Compound	Space group	Theory	Remark	Result	observed
amorphous As22Te66Se12	-	r2SCAN+rVV10	a learned potential made the glass	material density 5.43 g/cm3	-
Al2SbTe	P4/mmm	r²SCAN	-	D_calc 5.22 g/cm3; energy relative to competing phases 245 meV/atom; E_coh 3.13 eV/atom; Fermi-level density of states 0.23 per eV per atom	-
Ag2CdSiTe3Se	Cm	r2SCAN+rVV10	-	D_calc 5.77 g/cm3; energy relative to competing phases 41 meV/atom; E_coh 3.07 eV/atom	-
tetragonal LiMnN2	I-42d	r²SCAN	-	D_calc 3.50 g/cm3; energy relative to competing phases 141 meV/atom; E_coh 4.00 eV/atom; Fermi-level density of states 0.17 per eV per atom	-
Y2IrSi2	P4/mbm	r²SCAN	-	D_calc 7.49 g/cm3	-
CaSn2O5	Cmcm	r²SCAN	-	D_calc 5.20 g/cm3; energy relative to competing phases 96 meV/atom; E_coh 4.99 eV/atom	-
a-Ta0.44Al0.36Hf0.2O2.04	-	r2SCAN+rVV10	a learned potential made the glass	material density 6.707 g/cm3; Young's modulus 102.917 GPa; mean cationic coordination number ⟨CN⟩ 5.359; average bond length 1.944 Å; formation energy per atom -3.198 eV/atom	-
CuRu2O6	P321	r²SCAN	-	D_calc 6.68 g/cm3; energy relative to competing phases 23 meV/atom; E_coh 4.70 eV/atom; Fermi-level density of states 0.22 per eV per atom	-
KGdO2	R-3m	r²SCAN	-	D_calc 5.70 g/cm3; energy relative to competing phases -153 meV/atom; E_coh 5.56 eV/atom	density = 5.73 g/cm³ (α-NaFeO2 type, X-ray density)
triclinic CrBi3As	P1	r2SCAN+rVV10	-	D_calc 8.98 g/cm3; energy relative to competing phases 61 meV/atom; E_coh 2.99 eV/atom; Fermi-level density of states 0.19 per eV per atom	-
orthorhombic La2MnCuSi4	Amm2	r²SCAN	-	D_calc 5.483 g/cm3; avg. NN distance rNN 2.590 Å; a-axis length 4.133 Å; lattice parameter b 4.384 Å; c-axis length 17.00 Å; ⟨d⟩ from the Mn site to its 5 NNs 2.440 Å	-
tetragonal distrontium zinc disilicate (Sr2ZnSi2O7)	P-42_1m	r²SCAN	-	D_calc 4.10 g/cm3; energy relative to competing phases -22 meV/atom; E_coh 5.88 eV/atom	-
tetragonal Hg2SiSe4	I-42m	r2SCAN+rVV10	-	D_calc 6.46 g/cm3; energy relative to competing phases 15 meV/atom; E_coh 2.80 eV/atom	-
triclinic silver lead diphosphate (Ag2PbP2O7)	P-1	r²SCAN	-	D_calc 5.93 g/cm3; energy relative to competing phases 4 meV/atom; E_coh 4.68 eV/atom	-
amorphous Ni65Mg22Mo7Ta6	-	r²SCAN	a learned potential made the glass	material density 7.821 g/cm3; average coordination number 12.187; average bond length 2.627 Å; formation energy per atom -0.008 eV/atom	-
Sr4Al6O12Te sodalite	-	r²SCAN	-	D_calc 3.33 g/cm3; energy relative to competing phases -14 meV/atom; E_coh 6.06 eV/atom	-